We ran r²SCAN on trigonal Ge2PoO6 (#162) and found that its formation energy is -1.6 eV per atom.

When triclinic ordered NiGe0.125Si0.875 (#2) is calculated with r²SCAN, the formation energy is -0.4 eV per atom.

We ran r²SCAN on orthorhombic AlPtNd (#62) and found that its formation energy is -1.1 eV per atom.

When In4P2AsSb (P3m1) is calculated with r²SCAN, the formation energy is -0.3 eV per atom.